First-principles data

r²SCAN predicts that Ga1 Ni5 Si1 (space group P4/mmm) has a cell volume of 80.71 Å³ and a number of formula units Z of 1.

N12 predicts that MgZnS2 (space group R3m) has a cell volume (hexagonal axes) of 246.0 Å³ and a number of formula units Z of 3.

r²SCAN gives Ti2CoP (space group P21/m) a cell volume of 110.3 Å³ and a number of formula units Z of 2.

r²SCAN gives Fr2Cu3ZrF12 (space group R-3m) a cell volume (hexagonal axes, Z = 3) of 918.5 Å³.

optB88-vdW gives magnesium hexafluorostannate (MgSnF6) (space group Fm-3m) a cell volume (Z = 4) of 514.9 Å³ and a volume per atom of 16.09 Å³.

PET-MAD-S 1.6 (machine-learned potential) predicts that Al6 As1 N2 P2 Sb1 (space group P1) has a cell volume (12 atoms) of 214.2 Å³ and a volume per atom of 17.85 Å³.

SG4 gives O7 S1 Sn4 (space group R3) a cell volume (hexagonal axes) of 434.7 Å³ and a number of atoms in the cell of 36.

MACE-MPA-0+D3(BJ) (machine-learned potential) gives ordered Sn0.5Si0.5O2 (space group P321) a cell volume (24 atoms) of 466.5 Å³ and a volume per atom of 19.44 Å³.

MACE-MPA-0+D3(BJ) (machine-learned potential) predicts that In3GaAlSb5 (space group R3m) has a cell volume (hexagonal axes) of 968.6 Å³ and a number of atoms in the cell of 30.

PBE predicts that chromium disulfide (CrS2) (space group I-42d) has a cell volume of 295.6 Å³ and a number of atoms in the cell of 12.

r²SCAN gives B1 Co2 Fe1 (space group Pnma) a cell volume (Z = 4) of 152.2 Å³.

LDA gives α-nitrogen dioxide a cell volume of 414.1 Å³, a number of atoms in the cell of 36 and a volume per atom of 11.50 Å³.

PET-OMat-S (machine-learned potential) gives Ca1 Co1 Fe1 Si2 (space group I-4m2) a cell volume (Z = 2) of 152.5 Å³ and a volume per atom of 15.25 Å³.

PET-MAD-S 1.6 (machine-learned potential) gives SrTaIr (space group P4/nmm) a cell volume of 153.9 Å³ and a number of formula units Z of 2.

PBE+D3(BJ) gives Mo1 S2 Se2 Sn1 (space group P3m1) a cell volume of 124.5 Å³ and a number of atoms in the cell of 6.

PBEsol, at 300 K with vibrations, on the crystal relaxed again in that predicts that o-Fe7C3 (space group Pnma) has a cell volume of 351.2 Å³ and a number of atoms in the cell of 40.

optB88-vdW gives W4S5Se3 (space group Pm) a cell volume (12 atoms) of 235.5 Å³ and a volume per atom of 19.63 Å³.

SOGGA11 gives Al4 As1 Ga2 N5 (space group Cm) a cell volume (Z = 2) of 295.1 Å³ and a volume per atom of 12.29 Å³.

PBEsol predicts that Co2Pt3Ni (space group P1) has a cell volume (6 atoms) of 78.31 Å³.

r²SCAN predicts that NiAs-type barium oxide has a cell volume of 82.16 Å³ and a number of atoms in the cell of 4.

PBEsol gives antimony (Sb) (space group Pm-3m) (remark: doubtful) a cell volume (1 atom) of 28.75 Å³.

r²SCAN gives F4 Ge1 H12 S12 Zn7 (space group C2) a cell volume of 1290 Å³, a number of formula units Z of 2 and a volume per atom of 17.91 Å³.

HSE06 gives Cu2 Ge1 S1 Te2 (space group Imm2) a cell volume (Z = 2) of 287.6 Å³ and a volume per atom of 23.97 Å³.

PBEsol gives orthorhombic tridymite (silica) (space group C2221) a cell volume of 333.9 Å³ and a number of atoms in the cell of 24.

r²SCAN+rVV10 gives N1 Zr4 (space group Cmce) a cell volume of 387.2 Å³ and a number of atoms in the cell of 20.

PBEsol predicts that C2 Hf5 N4 Zr1 (space group C2/m) has a cell volume of 283.3 Å³, a number of formula units Z of 2 and a volume per atom of 11.80 Å³.

rigid-ion Morse (force field) gives Ba2 O6 Sn1 Zr1 (space group Fm-3m) a cell volume of 575.8 Å³ and a number of formula units Z of 4.

r²SCAN predicts that Sr4SSe3 (space group Cmmm) has a cell volume of 481.4 Å³, a number of formula units Z of 2 and a volume per atom of 30.09 Å³.

PET-OMat-S+D3(BJ) (machine-learned potential) gives Al1 Ga2 In2 Sb5 (space group C2) a cell volume of 1250 Å³ and a number of formula units Z of 4.

PET-MAD-S 1.6 (machine-learned potential) gives Al1 Ba1 Sn1 Zn2 (space group I4mm) a cell volume of 240.2 Å³, a number of atoms in the cell of 10 and a volume per atom of 24.02 Å³.

SCAN+rVV10 gives C3Si5 (space group I-42m) a cell volume (16 atoms) of 197.8 Å³.

PBEsol gives C1 Ge1 Sn2 (space group R3m) a cell volume (hexagonal axes, Z = 3) of 261.4 Å³.